First-principles data

In8Ga4Sb9P3 (Fmm2)
functional: r2SCAN
cell volume: 2924 Å³
number of atoms in the cell: 96
volume per atom: 30.46 Å³

ordered Mg0.5Zn0.5SiAs2 (Pc)
functional: PBEsol+D3(BJ)
cell volume (16 atoms): 354.5 Å³
volume per atom: 22.16 Å³

WSiO4 (Cmmm)
functional: PBEsol
cell volume: 112.6 Å³
number of formula units Z: 2
volume per atom: 9.383 Å³

PtSc4Te5 (C2/m)
functional: optB86b-vdW
cell volume: 553.0 Å³
number of formula units Z: 2

Li2PtGa (F-43m)
functional: r2SCAN
cell volume (16 atoms): 217.3 Å³

GeMoSi (I4mm)
functional: LDA
cell volume: 82.73 Å³
number of atoms in the cell: 6

CaO4Y (Cm)
functional: r2SCAN
cell volume: 166.9 Å³
number of atoms in the cell: 12
volume per atom: 13.91 Å³

C4MoTa3 (I4/mmm)
functional: r2SCAN
cell volume: 175.0 Å³
number of atoms in the cell: 16